Simulation summary

With r2SCAN+rVV10, we obtain for a Sr3GeO (010)/Y2Ge2O7 (001) junction a minimum interfacial distance of 2.13 Å. With r2SCAN+rVV10, we obtain for a Ti2InN (0001)/AgAlS2 (110) junction a minimum interfacial distance of 2.37 Å and an interfacial dipole energy of 0.07 eV.